We ran r²SCAN on PrIrGe2 (Immm) and found that its mean imaginary part of the interband dielectric function from 800 to 2500 nm is 25. When ZrNiGa (P-62m) is calculated with r²SCAN, the mean imaginary part of the interband dielectric function from 800 to 2500 nm is 26. When Co<sub>2</sub>Ni<sub>5</sub>Ir (Immm) is calculated with r²SCAN, the mean imaginary part of the interband dielectric function from 800 to 2500 nm is 58. We ran r²SCAN on CaAl<sub>3</sub>Ge (I4mm) and found that its mean imaginary part of the interband dielectric function from 800 to 2500 nm is 25. We ran r²SCAN+rVV10 on In4SbTe3 (I4/mmm) and found that its mean imaginary part of the interband dielectric function from 800 to 2500 nm is 6.5. We ran r²SCAN on Nd<sub>3</sub>Cu<sub>4</sub>Ge<sub>4</sub> (Immm) and found that its mean imaginary part of the interband dielectric function from 800 to 2500 nm is 19. We ran r²SCAN on PdPtCu<sub>2</sub> (Cmmm) and found that its mean imaginary part of the interband dielectric function from 800 to 2500 nm is 33. We ran r²SCAN on Pt<sub>4</sub>B (P4/nmm) and found that its mean imaginary part of the interband dielectric function from 800 to 2500 nm is 47. When BaRhAl<sub>4</sub> (Pmma) is calculated with r²SCAN, the mean imaginary part of the interband dielectric function from 800 to 2500 nm is 23. When La<sub>4</sub>NiTe<sub>3</sub> (Cmmm) is calculated with r²SCAN+rVV10, the mean imaginary part of the interband dielectric function from 800 to 2500 nm is 15. We ran r²SCAN on Sr5Ge5Si2 (C2/m) and found that its mean imaginary part of the interband dielectric function from 800 to 2500 nm is 15. When CaLa<sub>4</sub>Se<sub>5</sub> (I4/m) is calculated with r²SCAN+rVV10, the mean imaginary part of the interband dielectric function from 800 to 2500 nm is 6.4.